Simulation summary

Compound; Symmetry; Theory; Remark; p-type pinning energy E_pin(p) − E_VBM [eV]; E_C − E_F at the n-type dopability limit [eV]
Ga2GeTe; I-42d, #122; r2SCAN+rVV10 with HSE06 band edges; -; -0.16; 0.40
ZnO; P63mc, #186; r2SCAN with HSE06 band edges; -; 0.01; -2.00
ZnGaAsS; R3m, #160; r2SCAN with HSE06 band edges; -; -0.39; 0.42
C13H11ClCuN3; Cmc21; r2SCAN+rVV10 with HSE06 band edges; only lower bounds; 0.85; 0.56
corundum-type Mg4Ta2O9; P-3c1; r2SCAN with HSE06 band edges; only lower bounds; 1.68; 0.47
BaPdTe; I41md; r2SCAN+rVV10 with HSE06 band edges; -; -0.73; -0.42
Al2TeSe2; I41md; r2SCAN+rVV10 with HSE06 band edges; -; 0.03; 0.56
chalcopyrite CuAlTe2; -; r2SCAN+rVV10 with HSE06 band edges; -; -0.32; 1.45
WMoSe2S2; P-6m2; r2SCAN+rVV10 with HSE06 band edges; only lower bounds; -1.50; -1.34
AgMg2GaS4; I-42m, #121; r2SCAN with HSE06 band edges; -; 0.81; 0.85
Ca2Ti3O8; C2/m; r2SCAN with HSE06 band edges; only lower bounds; 1.82; -0.32
MgCd3S4; P-43m; r2SCAN+rVV10 with HSE06 band edges; -; 0.17; -0.59
Ag2ZnSnS4; I-42m; r2SCAN with HSE06 band edges; -; 0.07; 0.24
Y2ZnO4; C2/m, #12; r2SCAN with HSE06 band edges; -; 1.08; 1.36
Mg2HgCdS4; I-42m, #121; r2SCAN with HSE06 band edges; -; 0.34; -0.10
Al2SiTe; I-42d, #122; r2SCAN+rVV10 with HSE06 band edges; -; 0.49; 0.02